First-principles data

Crystal, Symmetry, Functional, Energy above hull (E_hull) [meV per atom], E_coh [eV/atom], Total density of states (TDOS) at EF [per eV per atom], Bare electronic specific heat coefficient γ [mJ/(mol K²)], ρ [g/cm3], Formation enthalpy with spin-orbit coupling [eV/atom]
Y3Sn7, "Cmmm, no. 65", r2SCAN, 37, 4.06, 0.33, 7.8, 6.97, -0.540